When rhombohedral Cd₃HgS₂Se₂ (R3m) (sheared by +2.25% between the [0001] and [112̄0] axes) is calculated with HSE06, the lowest zone-center optical phonon frequency (negative if imaginary) is 23.93 1/cm.
We ran PBEsol on tetragonal CsRbCl₂ (P4/mmm) and found that its lowest zone-center optical phonon frequency (negative if imaginary) is 43.32 1/cm, its mean high-frequency relative permittivity is 2.870, its zero-frequency electronic refractive index (directional average) is 1.694 and its birefringence (ne − no) is -0.002.